First-principles data

- CrO6PtSb [No. 102]: r²SCAN+U bulk modulus B 236 GPa
- Y11VB18O3 [P3m1]: r2SCAN formation enthalpy -1.07 eV atom⁻¹
- Br3InMg [No. 62]: r²SCAN+rVV10 magnitude of C_Q(In) 53.5 MHz, frequency of the uppermost In NQR line 8.78 MHz
- Fr2Po2Pt [No. 71]: r²SCAN+rVV10 hull distance 0.0 meV atom⁻¹, crystal density 8.51 g/cm³, formation enthalpy with spin-orbit coupling -0.656 eV atom⁻¹
- AuRbSe3Th [No. 63]: r²SCAN+rVV10 n-type DOS effective mass 0.35 m_e, effective density of states at the conduction band edge at room temperature 5.1e+18 cm⁻³, E_CB2 − E_CB1 0.26 eV, hole mass 0.85 m_e, density of states effective mass of holes 1.7 m_e, N_v at room temperature 5.6e+19 cm⁻³
- ordered Sc5Sb1.5As1.5 [No. 189]: r2SCAN net magnetization 0.16 μB per atom
- hexagonal lanthana [No. 164], N_O-V_O: HSE06 (remark: a level of N_O–v_O may be missing; another spin is within 0.1 eV) M_tot (q = -3) 2 μ_B
- La2PTe [R3m], neutral P vacancy, 28-atom cell: r2SCAN mean radial displacement of the defect's first coordination shell (positive outward) 0.064 angstrom, largest displacement magnitude among host-lattice atoms 0.082 angstrom